First-principles data

compound	space group	method	unit-cell volume (Z = 2) [Å³]
Li3Ce2ZrSe6	C2/m	DFT (r2SCAN)	574.1